DFT results

Calculations on trigonal HfNb3C2As2 in No. 156 with r²SCAN yield a color coordinate L* of 77, a CIELAB a* (+ red, − green) of 3, a CIELAB b* of 5 and a CIELAB chroma C* of 6. Calculations on ZrTa2N4 in Cmcm with r²SCAN yield a color coordinate L* of 62, a CIELAB a* (+ red, − green) of 3, a CIELAB b* of 14 and a CIELAB chroma C* of 14. With r²SCAN, we obtain for WPt5Cu2 in I4/mmm a color coordinate L* of 83, a CIELAB a* (+ red, − green) of 0.00, a CIELAB b* of 0.00 and a CIELAB chroma C* of 0.00. With r²SCAN, we obtain for monoclinic Ti3InN in No. 12 a color coordinate L* of 78, a CIELAB a* (+ red, − green) of -1, a CIELAB b* of 4 and a CIELAB chroma C* of 4. With r²SCAN, we obtain for tetragonal LaAlSn2 in No. 123 a color coordinate L* of 86, a CIELAB a* (+ red, − green) of 1, a CIELAB b* of 2 and a CIELAB chroma C* of 3. Calculations on monoclinic Sc2HfTaC4 in No. 10 with r²SCAN yield a color coordinate L* of 71, a CIELAB a* (+ red, − green) of 2, a CIELAB b* of 3 and a CIELAB chroma C* of 4. With r²SCAN, we obtain for Au3InGa7 in R-3c a color coordinate L* of 90, a CIELAB a* (+ red, − green) of 0.00, a CIELAB b* of 2 and a CIELAB chroma C* of 2. Calculations on trigonal PdPt3Ag2 in No. 164 with r²SCAN yield a color coordinate L* of 85, a CIELAB a* (+ red, − green) of 2, a CIELAB b* of 6 and a CIELAB chroma C* of 6. Calculations on tetragonal ZrTa4Mo5 in No. 123 with r²SCAN yield a color coordinate L* of 77, a CIELAB a* (+ red, − green) of 2, a CIELAB b* of 3 and a CIELAB chroma C* of 3. Calculations on HoPtGe in Pnma with r²SCAN yield a color coordinate L* of 72, a CIELAB a* (+ red, − green) of -2, a CIELAB b* of 5 and a CIELAB chroma C* of 5. With r²SCAN, we obtain for monoclinic Y2IrGa in No. 11 a color coordinate L* of 76, a CIELAB a* (+ red, − green) of 1, a CIELAB b* of 5 and a CIELAB chroma C* of 5. With r²SCAN, we obtain for orthorhombic ScCo2SiC in No. 63 a color coordinate L* of 76, a CIELAB a* (+ red, − green) of 1, a CIELAB b* of 4 and a CIELAB chroma C* of 4. With r²SCAN+rVV10, we obtain for rhombohedral Y8SiAs3Te4 in No. 166 a color coordinate L* of 61, a CIELAB a* (+ red, − green) of 3, a CIELAB b* of -4 and a CIELAB chroma C* of 5. Calculations on tetragonal PdCd in No. 123 with r²SCAN yield a color coordinate L* of 79, a CIELAB a* (+ red, − green) of 4, a CIELAB b* of 5 and a CIELAB chroma C* of 6. Calculations on LaY3Ni8 in R3m with r²SCAN yield a color coordinate L* of 81, a CIELAB a* (+ red, − green) of -2, a CIELAB b* of 3 and a CIELAB chroma C* of 4. Calculations on trigonal LaZrNi2As2 in No. 164 with r²SCAN yield a color coordinate L* of 71, a CIELAB a* (+ red, − green) of 0.00, a CIELAB b* of 3 and a CIELAB chroma C* of 3.